DFT results

r2SCAN meta-GGA run on Sc3Mg4Pd4 intermetallic in Immm finished: volume-normalised absorption cross-section of a small spherical particle in water over 400–700 nm = 29 μm²/μm³, volume-normalised absorption cross-section of a small spherical particle in water over 700–1350 nm = 3.9 μm²/μm³
SevenNet-l3i5 (machine-learned potential) run on zinc metasilicate (ZnSiO3) in R32, -1% (0001) biaxial strain finished: energy relative to the unstrained structure = 2.592 meV atom⁻¹, average in-plane stress (σxx + σyy)/2 (tensile > 0) = -4.550 GPa
r2SCAN meta-GGA run on AlInGaBAs4 in Pm, at p = 3 GPa finished: lowest ω_opt(Γ) (< 0 if imaginary) = 56.54 1/cm
r²SCAN+SOC run on Cs2AlH5 in P4/mmm finished: direction-averaged hole mass mh (harmonic mean) = 1.048 m₀
HSE06 hybrid DFT run on Cs3PoF8 in I-42m finished: max. abs. magnetic moment per Po atom (within atomic spheres) = 0.14 Bohr magnetons, max. abs. magnetic moment per F atom (within atomic spheres) = 0.10 Bohr magnetons
r2SCAN meta-GGA run on Y8SiAs4S3 in R-3m finished: electric field gradient Vzz at Si = -0.25 ×10²¹ V/m², quadrupole asymmetry parameter for silicon = 0.00, electric field gradient Vzz at S = 1.36 ×10²¹ V/m², quadrupole asymmetry parameter for sulfur = 0.04, magnitude of e²qQ/h at the S site = 2.29 MHz, maximum sulfur nuclear quadrupole resonance (NQR) frequency = 1.14 MHz
r²SCAN+rVV10 run on magnesium cadmium zinc selenide (Mg2CdZn2Se5) in Imm2, at 300 kelvin finished: κ_lat = 6.5 W m⁻¹ K⁻¹, lattice thermal conductivity κl in the absence of isotopic disorder = 6.7 W m⁻¹ K⁻¹, lattice contribution to the thermal conductivity with 100 nm grains = 3.4 W m⁻¹ K⁻¹, thermal diffusivity due to phonons = 4.2 mm²/s, isochoric heat capacity per unit volume = 1.56 MJ/(m³ K), anharmonic phonon linewidth as a percentage of phonon frequency (weighted by heat capacity) = 1.1
r2SCAN meta-GGA run on distrontium cuprate (Sr2CuO3) in Immm, neutral vacant Cu site, copper chemical potential at its upper limit finished: energy of formation = 1.8 eV
GGA-PBEsol run on LaAsO4 in I41/amd finished: highest Γ-point phonon frequency of the simulation cell = 830.9 1/cm
r²SCAN+rVV10 with HSE06 band edges run on Cd4TeSeS2 in I-42m, F on Se's site finished: (-/+) level relative to the valence band maximum = 1.29 eV, (-/+) level's depth below the conduction band minimum = 0.30 eV
DFT-LDA run on hafnium zirconium oxide (Hf2ZrO) in Cc, +1% (001) biaxial strain finished: density of states within about 0.2 eV of the Fermi energy = 0.384 states/eV per atom
r²SCAN+rVV10 shifted to the HSE06 gap run on indium phosphide (InP5) in Pmc2_1 finished: calculated blueshift of the absorption onset from the bandgap = 0.29 eV, absorption threshold for vertical transitions at α = 10 μm⁻¹ = 1.36 eV, α at 589 nm (direct transitions only) = 37 per μm, ideal PCE at 0.5 μm absorber thickness (direct transitions only) = 22.5 %
r2SCAN meta-GGA run on palladium gold selenide (Pd8Au2Se) in Imm2 finished: 450 nm reflectance = 55 %, 550 nm reflectance = 57 %, 633 nm reflectance = 62 %, 650 nm reflectance = 62 %
HSE06 hybrid DFT run on lanthanum oxide (La2O3) in Pnma finished: calculated band-gap energy = 3.8 eV [expt.: La2O3 (P-3m1): band gap = 6.0 eV (indirect, approximate)]
r²SCAN+rVV10+SOC run on cesium hexafluoroaurate (CsAuF6) in R-3 (remark: doubtful: this method may have relaxed the cell to another structure than the given one) finished: direction-averaged hole mass mh (harmonic mean) = 6.745 m₀
r2SCAN meta-GGA run on Cu2BeSnS4 in I-42m finished: rms thermal displacement of S atoms parallel to c at 298 K = 0.088 Å, rms displacement of S perpendicular to c at 298 K = 0.091 Å
r2SCAN meta-GGA run on Zr4ZnGa intermetallic in P4/mcc finished: 4d-projected electron count per Zr site in the occupied bands = 3.1, normalized first moment of the occupied Zr 4d projected density of states about EF = -1.11 eV, 3d-projected electron count per Zn site in the occupied bands = 9.9, normalized first moment of the occupied Zn 3d projected density of states about EF = -7.11 eV, 4s-projected electron count per Ga site in the occupied bands = 1.1, normalized first moment of the occupied Ga 4s projected density of states about EF = -6.48 eV
r2SCAN meta-GGA run on niobium nickel arsenide (Nb2NiAs) in P2_1/m finished: crystallographic density Dx = 8.63 g/cm^3, E_compound − E_competing phases = 5 meV atom⁻¹, cohesive energy = 5.64 eV atom⁻¹, DOS at the Fermi level = 0.58 per eV per atom
r2SCAN meta-GGA run on Ta5Nb4Pt intermetallic in P4/mmm finished: CIELAB lightness L* = 80, redness (a*) = 3, b* (CIELAB color) = 7, C*ab = 8
r²SCAN+U run on Cs2Cu3NiF10 in P-1 finished: E_hull = 0.0 meV atom⁻¹, crystallographic density Dx = 4.76 g/cm^3
r2SCAN meta-GGA run on Sr2ZnSbO6 in I4/m finished: plasma energy ħω_p = 2.13 eV, r.m.s. Fermi speed = 2.02 ×10⁵ m/s, product of resistivity and mean free path = 23.2 ×10⁻¹⁶ Ω m², smallest principal plasma frequency = 2.11 eV, ωp,max = 2.17 eV, resistivity scaling figure of merit ρλ for the best axis = 22.0 ×10⁻¹⁶ Ω m²
GGA-PBEsol run on Mn2Zr3S8 in C2/m finished: ΔHf = -1.2 eV atom⁻¹
r2SCAN meta-GGA run on cobalt nickel palladium nitride (CoNi2PdN) in P4/mmm finished: ΔHf = 0.0 eV atom⁻¹
r2SCAN meta-GGA run on magnesium tin phosphide (MgSnP2) in I-42d finished: C33 = 86.36 GPa, C44 = 41.99 GPa, Poisson's ratio (Hill) = 0.297, longitudinal wave velocity of the polycrystalline aggregate = 5.500 km/s, transverse elastic wave velocity in the polycrystal = 2.958 km/s, elastic Debye temperature θD = 336.5 K